Computed values

an estimate of Ce³⁺'s light (r2SCAN+U ΔSCF and a learned potential's force constants) run on beta-dicalcium silicate, site: Ca1 finished: estimated Stokes shift of Ce³⁺ = 0.70 eV, estimated width of each of Ce³⁺'s two emission bands at 300 K = 328 meV
r²SCAN run on BaVSe2S in Amm2 finished: formation energy = -1.51 eV per atom
r²SCAN run on Ga3Pt2Ba4 in C2/m finished: states at the Fermi level per eV per atom of its element (Ba 5d) = 0.62, states at the Fermi level per eV per atom of its element (Pt 5d) = 0.22, states at the Fermi level per eV per atom of its element (Ga 4s) = 0.031, states at the Fermi level per eV per atom of its element (Ga 4p) = 0.46
HSE06 with spin-orbit coupling where it matters, at 300 K run on Ag8SF6 in R-3 finished: density-of-states mass of the holes in HSE06 = 3.39 mₑ
r²SCAN run on GaGe in P4/nmm (remark: doubtful) finished: mean Fermi velocity = 11.88 10⁵ m/s
r2SCAN+rVV10 run on W5Se2 in I4/mmm finished: exfoliation energy = 37.5 meV/Å², exfoliation energy without the dispersion term = 11.63 meV/Å²
r2SCAN+rVV10 run on film of V3Sb(110) [Pm-3n] on AlSb(110) [F-43m] finished: shortest distance across = 2.46 Å, interface dipole = -0.50 eV
r2SCAN+rVV10 run on C5H4NI in Fdd2 finished: electrons per atom (filled shells, C 2p) = 2.8, band centre from the valence band top (filled shells, C 2p) = -4.50 eV, electrons per atom (filled shells, H 1s) = 0.7, band centre from the valence band top (filled shells, H 1s) = -5.63 eV, electrons per atom (filled shells, N 2p) = 3.6, band centre from the valence band top (filled shells, N 2p) = -3.34 eV
r2SCAN+rVV10 with HSE06 band edges run on YSbSe3 in P21/m, Se_Sb defect finished: transition level above valence band (0/-1) = 0.43 eV, transition level below conduction band (0/-1) = 0.90 eV, transition level above valence band (-1/-3) = 0.54 eV, transition level below conduction band (-1/-3) = 0.80 eV
G0W0@r2SCAN run on AgPS in Pnma, start: r²SCAN finished: least direct gap by G0W0 from r2SCAN = 1.15 eV, excess of the least direct gap over the band gap by G0W0 from r2SCAN = 0.19 eV
r2SCAN+rVV10 run on SnPd2S12 in P1 finished: net magnetic moment = 0.00 μB per atom
r2SCAN + spin-orbit coupling run on NaLi2N2H3 in Pm finished: valence spin splitting = 0.00 meV, conduction spin splitting = 0.00 meV
r²SCAN run on ordered Zr0.25Ti0.75Fe in P4/mmm finished: states at the Fermi level per eV per atom of its element (Zr 4d) = 0.38, states at the Fermi level per eV per atom of its element (Ti 3d) = 0.40, states at the Fermi level per eV per atom of its element (Fe 3d) = 0.63
HSE run on Y2OH4 in R-3m finished: lowest optical phonon at the zone centre (negative if imaginary) = 116.3 cm⁻¹
r²SCAN run on InCoMn2C in P4/mmm finished: reflectance (450 nm) = 41 %, reflectance (550 nm) = 38 %, reflectance (633 nm) = 44 %, reflectance (650 nm) = 46 %
r²SCAN run on Nb10Ge7 in P-31m finished: plasma energy (a) = 2.8 eV, plasma energy (c) = 2.6 eV